{"compound": "CuAsN2", "space_group": "No. 122", "method": "DFT-PBEsol", "C44 [GPa]": 86.09, "Poisson's ratio (Voigt–Reuss–Hill average)": 0.321, "longitudinal wave velocity of the polycrystalline aggregate [km/s]": 6.455, "S-wave velocity of the polycrystalline material [km/s]": 3.314, "ΘD (elastic) [K]": 495.3}
{"compound": "CuPd2Fe", "space_group": "No. 123", "method": "EAM (force field)", "C44 [GPa]": 76.75, "Poisson's ratio (Voigt–Reuss–Hill average)": 0.369, "longitudinal wave velocity of the polycrystalline aggregate [km/s]": 4.706, "S-wave velocity of the polycrystalline material [km/s]": 2.145, "ΘD (elastic) [K]": 303.0}